First-principles data

We ran LDA on C4H4S2 (space group P21) and found that its unit cell volume is 243.0 Å³ and its number of formula units Z is 2.
When the tin scandium tantalum oxide Sn$_{2}$ScTaO$_{6}$ (space group P4/mmm) is calculated with LDA, the unit cell volume is 128.6 Å³, the number of atoms in the cell is 10 and the volume per atom is 12.86 Å³.
We ran PBEsol on Mn2Co4GaSi (space group R-3m) and found that its unit cell volume (hexagonal axes) is 262.6 Å³ and its number of atoms in the cell is 24.
We ran PBE on Sr2LaBiO6 (space group P4/mmm) and found that its unit cell volume (Z = 1) is 175.7 Å³.
When Ta3C2 (space group R-3m) is calculated with r2SCAN, the unit cell volume (hexagonal axes, Z = 3) is 190.8 Å³.
We ran MEAM (force field) on MnFe$_{2}$Co$_{2}$ intermetallic (space group C2/m) and found that its unit cell volume is 116.1 Å³ and its number of atoms in the cell is 10.
We ran LDA on YAl3N4 (space group I-42m) and found that its unit cell volume is 188.5 Å³, its number of formula units Z is 2 and its volume per atom is 11.78 Å³.
When D019 Ti3Ga (space group P63/mmc) is calculated with PET-OMat-S (machine-learned potential), the unit cell volume (8 atoms) is 130.9 Å³.
We ran r2SCAN on La2Ir4GeSi3 (space group P-4m2) and found that its unit cell volume is 178.7 Å³ and its number of formula units Z is 1.
We ran r2SCAN on the barium titanium technetium oxide Ba$_{3}$TiTc$_{2}$O$_{9}$ (space group Amm2) and found that its unit cell volume (Z = 4) is 783.0 Å³.
We ran r2SCAN on Ca5Bi6O8Br12 (space group Immm) and found that its unit cell volume is 1482 Å³, its number of formula units Z is 2 and its volume per atom is 23.90 Å³.
When the indium aluminum nitride InAl$_{3}$N$_{4}$ (space group Pmn2$_{1}$) is calculated with r2SCAN, the unit cell volume is 184.0 Å³ and the number of formula units Z is 2.